Task: estimate the PET-OMat-S (machine-learned potential) result for Mg2SnGeN4 (Pc).
Answer: volume of the conventional unit cell 211.2 Å³ and number of formula units Z 2

Task: estimate the PBEsol result for MoWCoNi2Si4 (Cm).
Answer: volume of the conventional unit cell 247.9 Å³, number of formula units Z 2 and volume per atom 13.77 Å³

Q: What does r2SCAN+D3(BJ) give for magnesium chloride (Fm-3m)?
A: The volume of the conventional unit cell is 249.2 Å³, the number of atoms in the cell is 12 and the volume per atom is 20.77 Å³.

Task: estimate the HSE06 result for AgScS2 (Fd-3m).
Answer: volume of the conventional unit cell (Z = 16) 1246 Å³

Q: What does r2SCAN give for CrCoNiCuH4 (Cm)?
A: The volume of the conventional unit cell is 111.0 Å³ and the number of atoms in the cell is 16.

Task: estimate the r2SCAN result for LiPtH (R-3m).
Answer: volume of the conventional unit cell (hexagonal axes) 183.4 Å³ and number of atoms in the cell 18

Q: What does LDA give for CaCd2Zn2Se5 (R3m)?
A: The volume of the conventional unit cell (hexagonal axes) is 784.2 Å³, the number of formula units Z is 3 and the volume per atom is 26.14 Å³.

Task: estimate the PET-OMat-S (machine-learned potential) result for NiCuSn2 (P21/m).
Answer: volume of the conventional unit cell (8 atoms) 140.8 Å³ and volume per atom 17.60 Å³

Task: estimate the r2SCAN+rVV10 result for CsSi2O3N (P6_322).
Answer: volume of the conventional unit cell 215.6 Å³ and number of atoms in the cell 14

Task: estimate the SevenNet-l3i5 (machine-learned potential) result for Zn6TiO8 (Fm-3m).
Answer: volume of the conventional unit cell 648.8 Å³ and number of atoms in the cell 60

Q: What does optB86b-vdW give for Pd4Ag2ZnCd (P4/mmm)?
A: The volume of the conventional unit cell is 126.4 Å³ and the number of formula units Z is 1.

Q: What does PBE give for CoTc (P4/mmm)?
A: The volume of the conventional unit cell (Z = 1) is 24.66 Å³.

Q: What does r2SCAN give for ZnIrBr6 (R-3)?
A: The volume of the conventional unit cell (hexagonal axes, Z = 3) is 605.1 Å³ and the volume per atom is 25.21 Å³.

Task: estimate the r2SCAN result for MgFe2O3 (C2/m).
Answer: volume of the conventional unit cell (24 atoms) 229.6 Å³

Task: estimate the r2SCAN result for Cs2PdH6 (Fm-3m).
Answer: volume of the conventional unit cell 729.2 Å³ and number of formula units Z 4

Task: estimate the RPBE result for cubic perovskite lead titanate.
Answer: volume of the conventional unit cell (5 atoms) 63.88 Å³

Task: estimate the r2SCAN+rVV10 result for RbSi3As3 (Pmn2_1).
Answer: volume of the conventional unit cell (14 atoms) 365.0 Å³

Task: estimate the r2SCANh result for Ba2CuOsO6 (I4/mmm).
Answer: volume of the conventional unit cell 264.2 Å³ and number of formula units Z 2

Q: What does r2SCAN+rVV10 give for Li2MnF5 (P-1)?
A: The volume of the conventional unit cell (Z = 2) is 174.4 Å³.

Q: What does SevenNet-l3i5 (machine-learned potential) give for AlBP2 (R3m)?
A: The volume of the conventional unit cell (hexagonal axes, 12 atoms) is 186.6 Å³.

Task: estimate the PET-OMAD-S (machine-learned potential) result for CdZn3S3Te (Cm).
Answer: volume of the conventional unit cell 361.3 Å³, number of formula units Z 2 and volume per atom 22.58 Å³

Q: What does r2SCAN give for TmRhGe (Pnma)?
A: The volume of the conventional unit cell (Z = 4) is 216.1 Å³ and the volume per atom is 18.01 Å³.

Q: What does HSE06 give for Sc3AlN4 (I4/mmm)?
A: The volume of the conventional unit cell is 171.1 Å³, the number of formula units Z is 2 and the volume per atom is 10.69 Å³.

Task: estimate the r2SCAN50 result for zincblende indium phosphide (F-43m).
Answer: volume of the conventional unit cell (Z = 4) 199.2 Å³